Simulation summary

At the HSE06 with spin–orbit coupling level, electron transport in tetragonal ordered CdTe0.5S0.5 (P-4m2) shows a peak thermoelectric power factor per relaxation time at 300 K of 1.4 ×10¹⁰ W/(m K² s), a peak thermoelectric power factor per relaxation time at 600 K of 3.9 ×10¹⁰ W/(m K² s) and a peak thermoelectric power factor per relaxation time at 900 K of 7.0 ×10¹⁰ W/(m K² s).